First-principles data

Y$_3$GaO$_6$ (Cmc2$_1$), (010) surface by HSE06, as a correction to r2SCAN+rVV10 -> surface ionization energy (HSE06) 7.80 eV, surface EA (HSE06) 2.35 eV
Pd3In (Pm-3m), Sn substituting for In, 1 in 8 by r2SCAN+SOC -> density of states N(E) averaged over approximately E$_F$ ± 0.4 eV 0.685 states/eV per atom
NaGaHfCl$_6$ (P$\bar{3}$1c) by r2SCAN+rVV10 shifted to the HSE06 gap -> long-wavelength limit of the optical refractive index n$_∞$ 1.88, high-frequency dielectric constant 3.53, 589 nm refractive index 1.94, optical birefringence (λ → ∞) 0.000, double refraction for 589 nm light 0.004, Abbe coefficient 19
Cr$_6$AlSi (Pm$\bar{3}$) by DFT-r2SCAN -> slope of ln(magnetic moment) vs. ln(volume) 4.02, bulk modulus 83.5 GPa
Sc$_4$Ta$_2$In$_3$C$_3$ (C2/c) by DFT-r2SCAN -> average atomic basin volume of scandium from Bader analysis 10.9 Å³, average atomic basin volume of tantalum from Bader analysis 16.1 Å³, average atomic basin volume of indium from Bader analysis 28.8 Å³, average atomic basin volume of carbon from Bader analysis 15.0 Å³
aragonite (calcium carbonate) by DFT (LDA) -> ε$_s$ 9.1 [measured: static permittivity 8.67 (aragonite, at 1 MHz)]
Bi3SiS6 (P-1) by r2SCAN+rVV10 -> magnetization M 0.00 μB/atom
Cs$_3$Cd$_2$Cl$_7$ (I4/mmm) by r2SCAN+rVV10 -> effective mass of holes in the a–b plane 1.3 m0
Ni$_8$Zn$_2$Sn (C2/m) by DFT-r2SCAN -> calculated E$_g$ (with SOC) 0.00 eV
Li$_6$Sr$_4$TaNbN$_8$ (C2) by DFT-PBEsol -> volumetric mass density 4.619 g/cm^3, nearest-neighbor distance averaged over all atoms 2.099 Å, a-axis lattice constant 10.77 Å, length of lattice vector b 5.553 Å, unit-cell parameter c 10.74 Å, angle β between the conventional lattice vectors a and c 119.4 °
double perovskite Ba2MnWO6 (Fm-3m), (110) surface, ending in 2 O over Ba2MnWO2 by r2SCAN+U -> displacement of surface oxygen atoms away from the middle of the slab -0.13 Å
spinel cadmium chromite (Fd$\bar{3}$m) by r2SCAN+SOC -> Cr orbital magnetic moment (spin quantization axis along a) -0.026 μ_B
TaNbW$_3$ (I4mm) by r2SCAN+rVV10 -> density of states N(E) averaged over approximately E$_F$ ± 0.2 eV 0.481 states/eV per atom
Ba$_2$GaNbO$_6$ (Fm$\bar{3}$m) by DFT-PBEsol -> K$_0$ 167 GPa
Hf(HPO$_3$)$_2$ (P$\bar{3}$m1) by r2SCAN+rVV10 -> effective mass of holes in the a–b plane 1.4 m0, effective mass of holes in the c direction 9.9 m0
Ca3In2Si3O12 (Ia-3d), N on O's site by r2SCAN with HSE06 band edges -> number of unpaired electrons per defect of charge +2 1, number of unpaired electrons per defect of charge +1 0.00, number of unpaired electrons per defect of charge 0 1, number of unpaired electrons per defect of charge -1 0.00